Calculated properties

r2SCAN+rVV10 run on PaSc3Tl3Se8 (space group R-3m) finished: energy above hull = 21 meV/atom, cohesive energy = 4.68 eV/atom, density = 6.39 g/cm³, formation energy with spin-orbit coupling = -1.442 eV/atom
DFT-r2SCAN run on BaNaBO3 (space group C2/m) finished: energy above hull = 0.0 meV/atom, cohesive energy = 5.71 eV/atom, density = 4.50 g/cm³
r2SCAN+rVV10 run on Ca2CdSnBr8 (space group P2/m) finished: energy above hull = 37 meV/atom, cohesive energy = 3.34 eV/atom, density = 4.14 g/cm³, formation energy with spin-orbit coupling = -1.576 eV/atom
DFT-r2SCAN run on Cm2O2(CN2) (space group P-3m1) finished: energy above hull = 0.0 meV/atom, cohesive energy = 6.53 eV/atom, density = 8.79 g/cm³, net moment = 0.00 μB per formula unit, formation energy with spin-orbit coupling = -2.160 eV/atom
DFT-r2SCAN run on Cs2C3HO3N3·2H2O (space group Imm2) finished: energy above hull = 3 meV/atom, cohesive energy = 4.61 eV/atom, density = 2.93 g/cm³
DFT-r2SCAN run on TlNaFr2F6 (space group Fm-3m) finished: energy above hull = 0.0 meV/atom, density = 6.94 g/cm³, formation energy with spin-orbit coupling = -2.636 eV/atom
r2SCAN+U run on GaInMnF6 (space group P312) finished: energy above hull = 32 meV/atom, density = 3.94 g/cm³
DFT-r2SCAN run on IrHgCsF6 (space group P312) finished: energy above hull = 55 meV/atom, cohesive energy = 3.44 eV/atom, density = 5.61 g/cm³, formation energy with spin-orbit coupling = -1.945 eV/atom
r2SCAN+rVV10 run on TiAgTlBr6 (space group P312) finished: energy above hull = 66 meV/atom, cohesive energy = 3.16 eV/atom, density = 4.89 g/cm³, formation energy with spin-orbit coupling = -0.987 eV/atom
r2SCAN+rVV10 run on BeCdTe2 (space group Pmn21) finished: energy above hull = 39 meV/atom, cohesive energy = 3.01 eV/atom, density = 5.61 g/cm³, formation energy with spin-orbit coupling = -0.441 eV/atom
r2SCAN+U run on CsNpV2O8 (space group C2/m) finished: energy above hull = 15 meV/atom, density = 4.10 g/cm³
r2SCAN+rVV10 run on TbBr3 (space group P63/mmc) (remark: 4f levels left out) finished: energy above hull = 106 meV/atom, density = 4.40 g/cm³ [experiment: TbBr3 (FeCl3 type, R-3): density 4.67 g/cm³]
DFT-r2SCAN run on CaLa4Ir (space group P21/m) finished: energy above hull = 68 meV/atom, cohesive energy = 4.44 eV/atom, density = 5.96 g/cm³, formation energy with spin-orbit coupling = -0.282 eV/atom
r2SCAN+rVV10 run on TeSe (space group Fddd) finished: energy above hull = 185 meV/atom, cohesive energy = 2.43 eV/atom, density = 4.17 g/cm³, formation energy with spin-orbit coupling = 0.166 eV/atom
r2SCAN+U run on Ni2FePaO6 (space group R3) finished: energy above hull = 85 meV/atom, density = 7.33 g/cm³, formation energy with spin-orbit coupling = -2.239 eV/atom
DFT-r2SCAN run on Ca2GaRuO6 (space group P21/c) finished: energy above hull = 0.0 meV/atom, cohesive energy = 5.34 eV/atom, density = 5.18 g/cm³
r2SCAN+U run on BiCoO5As (space group P-1) finished: energy above hull = 0.0 meV/atom, density = 6.56 g/cm³, formation energy with spin-orbit coupling = -1.425 eV/atom
r2SCAN+rVV10 run on MgF2·2H2O (space group C2/m) finished: energy above hull = 13 meV/atom, cohesive energy = 4.06 eV/atom, density = 2.27 g/cm³
r2SCAN+U+rVV10 run on FeCdRbBr5 (space group C2/c) finished: energy above hull = 58 meV/atom, density = 4.20 g/cm³
DFT-r2SCAN run on Rb2PtBr2F4 (space group I4/mmm) finished: energy above hull = 47 meV/atom, cohesive energy = 3.43 eV/atom, density = 4.99 g/cm³, formation energy with spin-orbit coupling = -1.956 eV/atom
r2SCAN+rVV10 run on C8H10N4O5 (space group P-1) finished: energy above hull = 308 meV/atom, cohesive energy = 4.71 eV/atom, density = 1.66 g/cm³
r2SCAN+rVV10 run on TlK3S3 (space group C2/m) finished: energy above hull = 0.0 meV/atom, cohesive energy = 3.11 eV/atom, density = 3.22 g/cm³, formation energy with spin-orbit coupling = -1.057 eV/atom
r2SCAN+rVV10 run on SnNpTlSe3 (space group P21/m) finished: energy above hull = 55 meV/atom, cohesive energy = 4.16 eV/atom, density = 7.27 g/cm³, formation energy with spin-orbit coupling = -0.958 eV/atom
r2SCAN+rVV10 run on O2BiF6 (space group P-1) finished: energy above hull = 0.0 meV/atom, cohesive energy = 2.92 eV/atom, density = 4.86 g/cm³, formation energy with spin-orbit coupling = -1.354 eV/atom